Calculated properties

With r²SCAN+rVV10, we obtain for SiTe in R-3m (temperature: 300) a four-phonon contribution to the total scattering rate of heat-carrying phonons at 300 K (BTE, r2SCAN) of 8.0 % and a thermal-conductivity-weighted median phonon mean free path at 300 K from r2SCAN BTE calculations of 43.8 nm.
With r²SCAN, we obtain for ZnWN2 in P63mc (temperature: 300) a four-phonon contribution to the total scattering rate of heat-carrying phonons at 300 K (BTE, r2SCAN) of 10.6 % and a thermal-conductivity-weighted median phonon mean free path at 300 K from r2SCAN BTE calculations of 44.5 nm.
With r²SCAN, we obtain for V5Si3N in P63/mcm (temperature: 300) a four-phonon contribution to the total scattering rate of heat-carrying phonons at 300 K (BTE, r2SCAN) of 4.0 % and a thermal-conductivity-weighted median phonon mean free path at 300 K from r2SCAN BTE calculations of 56.7 nm.
Calculations on BiP$_4$Y$_5$ in I4/m (temperature: 300) with r²SCAN+rVV10 yield a four-phonon contribution to the total scattering rate of heat-carrying phonons at 300 K (BTE, r2SCAN) of 4.0 % and a thermal-conductivity-weighted median phonon mean free path at 300 K from r2SCAN BTE calculations of 64.1 nm.